DFT results

Within DFT (PBEsol), CsSn<sub>2</sub>Br<sub>5</sub> (space group I4/mcm) (uniaxial strain ε = +1.5% along [110]) is found to have an E<sub>strained</sub> − E<sub>unstrained</sub> of 0.683 meV per atom and a uniaxial tensile stress (negative in compression) of 0.459 GPa.

Cs<sub>2</sub>TeF<sub>4</sub>Cl<sub>2</sub> (space group I4/mmm) was studied in AM05 (remark: doubtful), where its electron effective mass m* equals 1.86 m₀.

Within hybrid DFT (HSE06), ErTb2K3O6 (space group No. 12) (remark: 4f levels left out) is found to have a computed minimum direct band gap of 5.64 eV.

Within r2SCAN with HSE06 band edges, the VAu<sub>2</sub>/O-terminated diamond(100) metal-semiconductor junction (remark: this method failed its lab check) is found to have an electron barrier height of 3.43 eV and a hole barrier height of 1.87 eV.

NiIr<sub>3</sub>B<sub>3</sub> (space group R-3) was studied in DFT (r2SCAN), where its electric field gradient (EFG) V<sub>zz</sub> at nickel nuclei equals -0.94 ×10²¹ V/m², its quadrupole asymmetry parameter for nickel equals 0.00, its abs(C<sub>Q</sub>) for Ni equals 3.69 MHz, its maximum nickel nuclear quadrupole resonance (NQR) frequency equals 1.84 MHz, its electric field gradient (EFG) V<sub>zz</sub> at boron nuclei equals 0.69 ×10²¹ V/m² and its quadrupole asymmetry parameter for boron equals 0.42.

Within DFT (r2SCAN), ScPd2ZnAl2 (space group P-3m1) is found to have an abs(C<sub>Q</sub>) for Pd of 96.1 MHz, a maximum palladium nuclear quadrupole resonance (NQR) frequency of 28.8 MHz, an electric field gradient (EFG) V<sub>zz</sub> at zinc nuclei of -2.68 ×10²¹ V/m², a quadrupole asymmetry parameter for zinc of 0.00, an abs(C<sub>Q</sub>) for Zn of 7.91 MHz and a maximum zinc nuclear quadrupole resonance (NQR) frequency of 2.37 MHz.

HfTi<sub>2</sub>N<sub>3</sub> (space group C2/m) (biaxial ε<sub>∥</sub> = -1%, (010) plane) was studied in DFT (r2SCAN), where its computed bandgap energy equals 0.0 eV.

C<sub>14</sub>H<sub>9</sub>Cu<sub>2</sub>N<sub>5</sub>S<sub>2</sub> (space group P-1) was studied in r2SCAN+rVV10 shifted to the HSE06 gap, where its n(589 nm) at 29° from the b axis equals 1.85, its refractive index n at 41° from [100] (λ = 589 nm) equals 2.18 and its refractive index n at 49° from [100] (λ = 589 nm) equals 2.73.

LaEr<sub>3</sub>S<sub>6</sub> (space group P2<sub>1</sub>/m) was studied in r2SCAN shifted to the HSE06 gap (remark: 4f levels left out), where its computed onset–gap separation (E<sub>onset</sub> − E<sub>gap</sub>) equals 0.77 eV, its photon energy hν at the 10 per micron onset of direct absorption equals 3.72 eV, its direct absorption coefficient at 589 nm equals 0.027 per μm and its limiting efficiency of a 0.5-micrometre-thick solar cell based on the direct absorption spectrum equals 8.4 %.

Within DFT (r2SCAN), Sc<sub>6</sub>CBi<sub>2</sub> (space group Fm-3m) is found to have an unscreened free-carrier plasma energy ħω_p of 2.54 eV, a lowest volume plasmon energy E<sub>p</sub> of 14.53 eV, a solar absorptance at zero transmittance of 54 %, a visible light transmittance of a 10 nm film of 41 % and a mean ε2 over 800–2500 nm (interband only, no Drude term) of 28.

ScAu (space group Cmcm) was studied in DFT (r2SCAN), where its DOS at E<sub>F</sub> with SOC equals 0.76 per eV per atom.

Within r2SCAN+rVV10, 1T-titanium diselenide is found to have a Ti 3d partial density of states at the Fermi level per eV per Ti atom of 0.35 and a Se 4p partial density of states at the Fermi level per eV per Se atom of 0.084.

Within r2SCAN+rVV10, CuAu(101) on corundum-structured Al<sub>2</sub>O<sub>3</sub>(0001) (remark: this method failed a lab check: a work of adhesion's change between two substrates) is found to have a work of separation of 1.18 J m⁻², a work of adhesion (limited to the metal's work of cohesion) of 1.18 J m⁻² and a contact angle θ of 99 °.

Tl3IBr2 (space group Immm) was studied in r2SCAN+rVV10, where its hull distance equals 36 meV per atom, its cohesive energy of the solid equals 2.75 eV atom⁻¹, its density equals 6.56 g/cm³ and its formation enthalpy with spin-orbit coupling equals -0.758 eV atom⁻¹.

Within DFT (r2SCAN), Ca3PN (space group Pnma) is found to have a hull distance of 0.0 meV per atom, a cohesive energy of the solid of 4.13 eV atom⁻¹ and a density of 2.63 g/cm³.

Within r2SCAN+D4, Ge7S8 (space group Imm2) is found to have a density of 3.40 g/cm³.

Within r2SCAN+rVV10, As<sub>2</sub>SeS<sub>2</sub> (space group P2<sub>1</sub>/c) is found to have a second-order elastic constant C<sub>44</sub> of 27.5 GPa, a second-order elastic constant C<sub>55</sub> of 21.0 GPa, a second-order elastic constant C<sub>66</sub> of 12.7 GPa, a second-order elastic constant C<sub>15</sub> of -6.8 GPa, a second-order elastic constant C<sub>25</sub> of -5.1 GPa and a second-order elastic constant C<sub>35</sub> of -5.5 GPa.

Within DFT (r2SCAN), monoclinic strontium zinc tungstate is found to have an electron effective mass along [010] of 2.0 m₀, an electron effective mass along a direction 2° from [100] of 2.3 m₀ and an electron effective mass in a direction tilted 2 degrees from the perpendicular to the ab plane of 2.8 m₀.

sodium hexafluoroferrate(III) (space group P2<sub>1</sub>/c) was studied in r2SCAN+U, where its second-order elastic constant C<sub>11</sub> equals 85.3 GPa, its second-order elastic constant C<sub>12</sub> equals 40.4 GPa, its second-order elastic constant C<sub>13</sub> equals 28.9 GPa, its second-order elastic constant C<sub>22</sub> equals 106 GPa, its second-order elastic constant C<sub>23</sub> equals 31.6 GPa and its second-order elastic constant C<sub>33</sub> equals 87.2 GPa.

Cu<sub>3</sub>TiS<sub>4</sub> (space group P-43m) was studied in hybrid DFT (HSE06), where its computed bandgap energy equals 0.0 eV.

CB electrons in lithium aluminum selenide (space group Pna2<sub>1</sub>) was studied in r2SCAN + SOC, where its Seebeck coefficient (1e+18 cm⁻³ doping, 300 K) equals -349 uV/K, its Seebeck coefficient (1e+19 cm⁻³ doping, 300 K) equals -179 uV/K, its Seebeck coefficient (1e+20 cm⁻³ doping, 300 K) equals -144 uV/K and its Seebeck coefficient (1e+21 cm⁻³ doping, 300 K) equals -60 uV/K.

Within hybrid DFT (HSE06), Pd<sub>6</sub>Cu (space group C2/m) is found to have an E<sub>form</sub> of -0.1 eV atom⁻¹.

Within r2SCAN+rVV10, C<sub>6</sub>H<sub>4</sub>Br<sub>2</sub> (space group P2<sub>1</sub>/c) (remark: without LO-TO splitting) is found to have a top zone-centre optical mode of 3191 cm^-1.

Within r2SCAN + SOC, K<sub>2</sub>PdBr<sub>2</sub>Cl<sub>2</sub> (space group Pmm2) is found to have a hole-band spin splitting of 33 meV, a valence-band spin-splitting strength α<sub>v</sub> of 0.13 eV Å and a SOC-induced conduction-band spin splitting of 0.00 meV.

La<sub>2</sub>NbO<sub>5</sub> (space group I4/m) was studied in DFT (r2SCAN), where its abs(C<sub>Q</sub>) for Nb equals 267 MHz and its maximum niobium nuclear quadrupole resonance (NQR) frequency equals 44.4 MHz.

lithium zirconium nitride (space group P-3m1) was studied in TASK, where its TASK-calculated energy separation between the lowest direct gap and the fundamental gap equals 0.68 eV.

Within r2SCAN+rVV10, SnAs2Te4 (space group Cmcm) is found to have an absorptive part of the interband relative permittivity at 3 eV of 17 and an absorptive part of the interband relative permittivity at 5 eV of 4.0.

Ni<sub>3</sub>HfO<sub>5</sub> (space group P3) was studied in r2SCAN+U, where its volume equals 10 Å³ per atom.

Ba<sub>4</sub>Ir<sub>2</sub>Pt<sub>2</sub>C<sub>3</sub>N (space group Fmmm) was studied in DFT (r2SCAN), where its wavenumber of the lowest-lying optical phonon at the Brillouin zone centre (negative if imaginary) equals 46.04 cm^-1.

Within HSE06+BSE, double perovskite MgLa<sub>2</sub>GeO<sub>6</sub> (remark: doubtful) is found to have an electron–hole binding energy of the lowest direct excitonic state of 0.732 eV, a lowest dipole-allowed exciton energy of 5.543 eV and a refractive index at λ = 589 nm from the Bethe–Salpeter equation of 2.057.

Within DFT (r2SCAN), Sr2PdPt2 (space group Immm) is found to have a superconducting transition temperature for μ* = 0.10 of 0.11 K and a superconducting transition temperature for μ* = 0.16 of 0.00 K.

AlB2-type chromium diboride was studied in DFT (r2SCAN) (remark: without LO-TO splitting), where its top zone-centre optical mode equals 921 cm^-1.